Q: What does PET-MAD-S 1.6 (machine-learned potential) give for rhombohedral Al₃Ga₄As₇ in R3m?
A: The conventional cell volume (hexagonal axes) is 959.8 Å³ and the number of formula units Z is 3.

Q: What does BEEF-vdW give for orthorhombic Mg₂La₃Sn in Cmmm?
A: The volume of the conventional unit cell is 375.0 Å³ and the number of formula units Z is 2.

Task: estimate the PBEsol+D3 result for Cd3ZnTe4 in Cm.
Answer: volume of the conventional unit cell 500.6 Å³, number of formula units Z 2 and volume per atom 31.29 Å³

Task: estimate the r²SCAN result for LaCu2Sb2 in Cmcm.
Answer: unit cell volume 448.8 Å³ and number of atoms in the cell 20

Task: estimate the MACE-MPA-0 (machine-learned potential) result for rhombohedral CaMgPH in R3̄m.
Answer: cell volume V (hexagonal axes) 446.7 Å³, number of formula units Z 6 and volume per atom 18.61 Å³

Q: What does PET-OMAD-S (machine-learned potential) give for purple gold (AuAl₂)?
A: The unit cell volume (12 atoms) is 216.5 Å³.

Q: What does r²SCAN give for tetragonal Fe₂MnGeN in I4/mcm (remark: not the ground state; doubtful)?
A: The unit cell volume (20 atoms) is 234.7 Å³.

Task: estimate the r²SCAN result for orthorhombic barium tetratitanate in Pmmn.
Answer: unit cell volume 348.9 Å³, number of formula units Z 2 and volume per atom 12.46 Å³

Task: estimate the r²SCAN result for hexagonal Mn₂Ta₉S₆ in P6̄2m.
Answer: unit-cell volume (Z = 1) 306.3 Å³

Q: What does r²SCAN give for MgAs2O6 in P-31m?
A: The volume of the conventional unit cell is 89.64 Å³ and the number of atoms in the cell is 9.

Task: estimate the PET-OMAD-S (machine-learned potential) result for tetragonal ordered BaTe₀.₅Se₀.₅ in P4/mmm.
Answer: cell volume 155.1 Å³ and number of atoms in the cell 4

Q: What does LDA give for rhombohedral Bi₂AsS in R3̄m?
A: The volume of the unit cell (hexagonal axes, Z = 3) is 298.6 Å³.

Task: estimate the PET-OMAD-S (machine-learned potential) result for tetragonal Al₂CTe in P4̄m2.
Answer: unit cell volume (Z = 1) 74.98 Å³

Task: estimate the PET-OMAD-S (machine-learned potential) result for CaBiN in Pmmn.
Answer: unit cell volume (Z = 2) 125.7 Å³

Q: What does r²SCAN give for weberite-type Dy₃TaO₇ in C222₁?
A: The unit cell volume (44 atoms) is 583.9 Å³.

Task: estimate the PET-OMat-S (machine-learned potential) result for trigonal LiLuTe₂ in P3m1.
Answer: unit cell volume (4 atoms) 122.7 Å³